Computed values

With r²SCAN+rVV10, we obtain for triclinic CsInSbTe [P-1] a magnetic moment of 0.00 μB/formula unit.
With r²SCAN0, we obtain for trigonal barium aluminum tin oxide (Ba7Al16SnO32) [P3] a magnetic moment of 0.00 μB/formula unit.
Calculations on tetragonal Mn-Pd-Ni-Al compound MnPdNiAl [P4mm] with DFT (PBE) (remark: another spin order may be lower) yield a M_tot per f.u. of 4.23 Bohr magnetons.
With r²SCAN+rVV10, we obtain for hexagonal WSe3 (tungsten triselenide) [P6_3/mcm] a total magnetic moment of 0.00 μB/formula unit.
With DFT (r2SCAN), we obtain for AlIrF6 [P21/c] a net moment per formula unit of 0.00 μB.
With DFT (r2SCAN), we obtain for AcB6 [P-6m2] (remark: the magnetic order is undecided) a total spin moment per formula unit of 0.32 μB.
Calculations on orthorhombic plutonium zinc silicide (Pu2ZnSi3) [Fmmm] with DFT (r2SCAN) yield a net moment of 0.00 μB/formula unit.
Calculations on tetragonal manganese copper phosphide (MnCu2P2) [P-4m2] with DFT (r2SCAN) (remark: the magnetic order is undecided) yield a total magnetic moment of 0.00 μB per formula unit.
With DFT (r2SCAN), we obtain for tetragonal sodium gallium telluride (NaGaTe2) [I-42d] a total magnetic moment per formula unit of 0.00 μB.
Calculations on orthorhombic rubidium chromium fluoride (Rb2CrF4) [Cmce] with r²SCAN+U (remark: the magnetic order is undecided) yield a magnetic moment per formula unit of 4.00 μB.
With HSE12s, we obtain for monoclinic Co2Ge3O8 [C2/m] (remark: other calculations of this phase find no net moment) a magnetic moment of 6.00 μB per formula unit.
Calculations on cubic gallium bismuth arsenide (Ga8BiAs7) [F-43m] with r²SCAN+rVV10 yield a magnetic moment of 0.00 μB per formula unit.
Calculations on Lu2UO6 [C2/c] with DFT (r2SCAN) yield a total spin moment per formula unit of 0.00 μB.
With r²SCAN+rVV10, we obtain for Ti3BeP2 [Pnma] a magnetic moment per formula unit of 0.00 μB.
With DFT (PBEsol), we obtain for cubic CrSbSe [P2_13] a total magnetic moment per formula unit of 3.0 μB.
With DFT (r2SCAN), we obtain for monoclinic V2S3 (vanadium sesquisulfide) [P2_1/m] a total spin moment of 0.00 μB per formula unit.
With r²SCAN+U, we obtain for monoclinic Ag2Ni2SbO6 [C2/m] a net moment per formula unit of 0.00 μB.
With r²SCAN+rVV10, we obtain for tetragonal barium indium arsenide (BaInAs) [P4/nmm] a M_tot per f.u. of 0.00 Bohr magnetons.
With r²SCANh, we obtain for tetragonal ZnBe(CN2)2 [I-42d] a magnetic moment of 0.00 μB per formula unit.
Calculations on cubic Pu-Pt compound PuPt [Pm-3m] with LDA (VWN) (remark: another spin order may be lower) yield a magnetic moment of 5.35 μB/formula unit.
With DFT (r2SCAN), we obtain for monoclinic scandium hafnium tungsten carbide (ScHf7W4C12) [Pm] a M_tot per f.u. of 0.00 Bohr magnetons.
Calculations on rhombohedral Li-Rh-Pb compound LiRhPb6 [R-3] with DFT (r2SCAN) yield a magnetic moment per formula unit of 0.00 μB.
With r²SCAN+U, we obtain for tetragonal nickel rhenium fluoride (NiReF6) [I4/m] a net magnetic moment of 0.00 μB per formula unit.
Calculations on trigonal lithium niobium selenide (LiNb2Se4) [P-3m1] with r²SCAN+rVV10 yield a total spin moment of 0.00 μB/formula unit.
With DFT (r2SCAN), we obtain for orthorhombic SrMgOS [Cmcm] a magnetic moment per formula unit of 0.00 μB.
Calculations on Mo2Pt9Zn [P4/mmm] with DFT (r2SCAN) yield a total magnetic moment of 2.59 μB per formula unit.
With r²SCAN+rVV10, we obtain for orthorhombic CoC4N2H4Cl2 [Cmmm] (remark: other calculations of this phase find no net moment) a magnetic moment per formula unit of 3.00 μB.
With optB88-vdW, we obtain for monoclinic copper(II) oxide [C2/c] a total magnetic moment of 0.00 μB per formula unit.
Calculations on monoclinic C12H8CoN4 [C2/c] with r²SCAN+rVV10 yield a net magnetic moment of 0.00 μB per formula unit.
Calculations on tetragonal Fe-Co compound FeCo8 [I4/mmm] with vdW-DF-cx+SOC yield a magnetic moment of 15.30 μB per formula unit.
Calculations on triclinic lithium chromium oxide (Li2CrO3) [P-1] with r²SCAN+U (remark: the magnetic order is undecided) yield a total spin moment per formula unit of 2.00 μB.
With DFT (PBE), we obtain for orthorhombic gadolinium scandium sulfide (Gd3ScS6) [Pmn2_1] a net magnetic moment of 7.0 μB per formula unit.